First-principles data

According to DFT-r2SCAN, Cu23O12 (P-3m1) has a V/N of 12.9 Å³ per atom. At the r²SCAN shifted to the HSE06 gap level, NaZnPOS3 (P1) shows a static refractive index n(0) of 2.01, an ε<sub>∞</sub> of 4.04, a real part of the complex refractive index at 589 nm of 2.07, a long-wavelength birefringence of 0.197, a Δn at 589 nm of 0.224 and an Abbe number (ν<sub>d</sub>) of 25.